Calculated properties

Task: estimate the r²SCAN+rVV10 result for ZrNi₃Zn₂ [P3̄m1, trigonal].
Answer: average volume per atom 13 Å³/atom

Task: estimate the r²SCAN result for SrMgSn(101) surface [Pnma, orthorhombic] (outermost layer SrSn, subsurface Sr).
Answer: isotropic part of the surface stress tensor (positive for tension) 0.4 N/m

Task: estimate the DFT-LDA result for Ti₂RuCu [Fm3̄m, cubic].
Answer: average volume per atom 14 Å³/atom

Task: estimate the r²SCAN with HSE06 band edges result for Liᵢ in LiNb₃O₈ [Cmcm, orthorhombic] (in the growth regime where the defect forms most readily) (remark: further charges may be stable).
Answer: formation energy with the Fermi level at midgap -1.23 eV

Q: What does HSE06+D3(BJ) give for VClBr₃ [Pmn2₁, orthorhombic] (at p = 0.5 GPa)?
A: The magnetization M is 0.2 Bohr magnetons per atom.

Q: What does r²SCAN with HSE06 band edges give for interstitial S in MgAl2S4 [Pnma] (in the growth that favours it most)?
A: The formation energy (charge +4, Fermi level at VBM) is -0.10 eV, the formation energy (charge +3, Fermi level at VBM) is 0.38 eV, the formation energy (charge +2, Fermi level at VBM) is -0.14 eV, the formation energy (charge +1, Fermi level at VBM) is 0.84 eV, the formation energy (charge 0, Fermi level at VBM) is 2.11 eV and the formation energy (charge -1, Fermi level at VBM) is 5.58 eV.

Task: estimate the r²SCAN result for KAs₄O₆(N₃) [P6/mmm, hexagonal].
Answer: band gap pressure coefficient 136 meV/GPa, calculated volume deformation potential of the band gap aV -3.45 eV, calculated derivative of the smallest direct gap with respect to ln V -0.68 eV and B 25.5 GPa

Task: estimate the r²SCAN result for ScCu₄Cd [F4̄3m, cubic] (under biaxial strain of -1.2% in the (110) plane).
Answer: lowest q = 0 optical phonon frequency ν_opt (minus sign if imaginary) 114.7 cm-1

Task: estimate the r²SCAN+rVV10 result for NbWSeTe₃ [P3m1, trigonal].
Answer: lowest q = 0 optical phonon frequency ν_opt (minus sign if imaginary) 21.14 cm-1

Task: estimate the r²SCAN+rVV10 shifted to the HSE06 gap result for Ba2Cd2O2SeS [P3m1].
Answer: calculated onset–gap separation (E_onset − E_gap) 0.05 eV, direct absorption onset at α = 10 μm⁻¹ 3.33 eV, α_direct at λ = 589 nm 0.00 per μm and ideal PCE at 0.5 μm absorber thickness (direct transitions only) 8.9 %

Q: What does r²SCAN give for Ge substituting for Fe in L12 Ni3Fe [Pm-3m] (1 in 8)?
A: The density of electronic states g(E) within roughly 0.4 eV on either side of the Fermi level is 0.605 states/eV per atom, the spin polarization P close to the Fermi level is -52.86 %, the total magnetic moment per cell is 38.08 μ_B and the max. atomic spin moment ms is 3.217 μ_B.

Task: estimate the r²SCAN+rVV10 with HSE06 band edges result for V(S) in Sr₄Se₃S [P4/mmm, tetragonal] (remark: further charges may be stable).
Answer: double donor level (+2/+1) above Ev 1.36 eV, double donor level (+2/+1) below Ec 1.74 eV, donor level (+1/0) above Ev 2.61 eV and donor level (+1/0) below Ec 0.49 eV

Task: estimate the r²SCAN shifted to the HSE06 gap result for Rb₃PuO₄ [P2/c, monoclinic].
Answer: direct absorption onset at α = 1 μm⁻¹ 2.87 eV, calculated onset–gap separation (E_onset − E_gap) 0.08 eV, direct absorption onset at α = 10 μm⁻¹ 4.64 eV, α_direct at λ = 589 nm 0.00 per μm and ideal PCE at 0.5 μm absorber thickness (direct transitions only) 5.1 %

Q: What does r²SCAN give for Sc₃Sn [Pm3̄m, cubic]?
A: The n(Sc 3d) per atom summed over filled states is 1.9, the EF-referenced center of mass of the occupied Sc 3d partial DOS is -1.29 eV, the n(Sn 5s) per atom summed over filled states is 1.4, the EF-referenced center of mass of the occupied Sn 5s partial DOS is -7.94 eV, the n(Sn 5p) per atom summed over filled states is 3.5 and the EF-referenced center of mass of the occupied Sn 5p partial DOS is -2.64 eV.

Q: What does r²SCAN with HSE06 band edges give for Sn on Bi's site in BiInO3 [Pna21] (in the growth that favours it most)?
A: The formation energy (charge +1, Fermi level at VBM) is -0.69 eV, the formation energy (charge 0, Fermi level at VBM) is 1.90 eV and the formation energy (charge -1, Fermi level at VBM) is 4.06 eV.

Q: What does r²SCAN with HSE06 band edges give for N(Se) in Cu₂Al₂Se₃S [C2, monoclinic] (multiplicity 4, Wyckoff letter c, fractional position 0.25, 0.73, 0.75) (remark: further charges may be stable)?
A: The number of unpaired electrons in the 0 charge state is 1 and the number of unpaired electrons in the -1 charge state is 0.00.